When wurtzite ZnO [P6_3mc] (+0.75% biaxial strain in the (0001) plane) is calculated with PBEsol, the strain component in the direction normal to (0001) is -0.781 %.
When NiAs-type PtSn [P6_3/mmc] (-3.6% biaxial strain in the (0001) plane) is calculated with PBEsol, the strain component in the direction normal to (0001) is 2.968 %.
We ran PBEsol on GaAlN2 [P3m1] (+2.4% biaxial strain in the (0001) plane) and found that its strain component in the direction normal to (0001) is -1.258 %.
When B2NP [P3m1] (-1.5% biaxial strain in the (0001) plane) is calculated with PBEsol, the strain component in the direction normal to (0001) is 0.329 %.
When Hf5S2Se8 [P-3m1] (+3% biaxial strain in the (0001) plane) is calculated with PBE+D3(BJ), the strain component in the direction normal to (0001) is -1.286 %.
When alpha-GeTe [R3m] (-2% biaxial strain in the (0001) plane) is calculated with PBEsol, the strain component in the direction normal to (0001) is 1.910 %.
When graphite (C) [P63/mmc] (+0.5% biaxial strain in the (0001) plane) is calculated with rev-vdW-DF2, the strain component in the direction normal to (0001) is 0.102 %.
We ran PBEsol on rhombohedral AlF3 (+1.5% biaxial strain in the (0001) plane) and found that its strain component in the direction normal to (0001) is -0.467 %.
When MgGeN2 [R-3m] (-1.5% biaxial strain in the (0001) plane) is calculated with PBEsol, the strain component in the direction normal to (0001) is 0.375 %.
When ZnSnO3 [R3c] (+1% biaxial strain in the (0001) plane) is calculated with PBE, the strain component in the direction normal to (0001) is -0.894 %.
We ran PBEsol on YScGaN3 [P3m1] (-0.75% biaxial strain in the (0001) plane) and found that its strain component in the direction normal to (0001) is 0.392 %.